Simulation summary

When Mo2Si in I4/mcm is calculated with PBEsol with the coupling to phonons, the Sommerfeld coefficient γ is 9.03 mJ/(mol K²).

We ran PBEsol with the coupling to phonons on NbRh7 in Fm-3m and found that its Sommerfeld coefficient γ is 26.27 mJ/(mol K²).